Calculated properties

| Compound | Symmetry | System | Theory | Remark | ΔE_f [eV] |
|---|---|---|---|---|---|
| Al3Ga3In2Sb8 | P1 | neutral In on the Al site (site 2 of 3), 32-atom cell, from the pure elements | TM | doubtful: it includes the strain energy of another functional's geometry | 0.0 |
| Nb3Si | I-4 | neutral Nb-site vacancy, site 8g at 0.01 0.14 0.24, Nb-rich | r2SCAN | - | 2.9 |
| TiZr4HfSc2 | P4/mmm | neutral Zr-site vacancy, 32-atom cell, from the pure elements | r²SCAN+D3(BJ) | doubtful: it includes the strain energy of another functional's geometry | 2.2 |
| SnSi11 | C222 | neutral Sn vacancy, 48-atom cell, Si-rich | PET-OMat-S (machine-learned potential) | - | 3.7 |
| GaVFe2 | Fm-3m | neutral Ga-site vacancy, Ga-rich | r2SCAN | ends as Fe on Ga's site beside a vacancy of Fe | 2.6 |
| NiSc3C4 | Immm | neutral Ni-site vacancy, Ni-rich | r2SCAN | - | 2.2 |
| HgS | P4_2/mnm | neutral S-site vacancy, 32-atom cell, Hg-rich | r2SCAN | - | 0.9 |
| Mg3ZnIn | C2/m | neutral Mg vacancy (next to 1 In, 7 Mg and 5 Zn), 30-atom cell, from the pure elements | HSE06 | doubtful: it includes the strain energy of another functional's geometry | 0.6 |
| SnPd6Cr | P4/mmm | neutral Sn-site vacancy, 32-atom cell, from the pure elements | BEEF-vdW | doubtful: it includes the strain energy of another functional's geometry | 2.6 |
| ordered HfS1.5Te0.5 | - | neutral Te on the S site (site 3 of 3) in a sheet, 36-atom cell, from the pure elements | BEEF-vdW | doubtful: it includes the strain energy of another functional's geometry | 1.4 |
| Y8As3PS3 | R-3m | neutral H interstitial, 30-atom cell, from the pure elements | HSE06 | doubtful: it includes the strain energy of another functional's geometry | -0.6 |
| Ca2PtGe2 | C2/m | neutral Pt-on-Ge antisite (9-fold site), 30-atom cell, from the pure elements | PBEsol | - | 0.2 |
| Zr2O | P312 | neutral Zr-site vacancy (site 1 of 2), 36-atom cell, Zr-rich | SevenNet-l3i5 (machine-learned potential) | - | 1.5 |
| Pt14CoMo | P4/mmm | neutral Pt-site vacancy (site 3 of 5), 32-atom cell, from the pure elements | SevenNet-l3i5 (machine-learned potential) | - | 0.8 |
| V3P | I-4 | neutral H interstitial, 32-atom cell, from the pure elements | HSE06 | doubtful: it includes the strain energy of another functional's geometry | -0.3 |
| Nb3TaAs2P2 | C2 | neutral As-site vacancy (site 1 of 2), 32-atom cell, from the pure elements | rev-vdW-DF2 | doubtful: it includes the strain energy of another functional's geometry | 3.9 |
| Re4GdSi2 | Pnnm | neutral Gd-site vacancy, Gd-rich | r2SCAN | - | 4.6 |
| Ga2Au4Mg2Sr3 | P-3m1 | neutral Sr-site vacancy (next to 6 Au, 3 Ga and 3 Mg), 44-atom cell, from the pure elements | r²SCAN+SOC | doubtful: it includes the strain energy of another functional's geometry | 2.7 |
| Sc7SiS5 | Cmcm | neutral Sc-site vacancy, site 8f at 0 0.36 0.54, Sc-rich | r2SCAN | - | 1.4 |
| In3Zr5 | P6_3/mcm | neutral Zr-site vacancy (8-fold site), 32-atom cell, Zr-rich | r²SCAN+SOC | - | 2.5 |
| Fe2CrCSn | P4/mmm | neutral Cr-on-Sn antisite, 30-atom cell, from the pure elements | HSE06 | doubtful: it includes the strain energy of another functional's geometry | 2.0 |
| Ag2GeO3 | P2_12_12_1 | neutral O-site vacancy, O-rich | r2SCAN | - | 2.1 |
| AlCuPdY3Mg3 | P3 | neutral O interstitial, 27-atom cell, from the pure elements | HSE06 | doubtful: it includes the strain energy of another functional's geometry | -4.5 |
| Al14Ca11O32 | C2 | neutral Al-site vacancy, site 4c at 0.23 0.88 0.21, Al-rich | r2SCAN | - | 11.4 |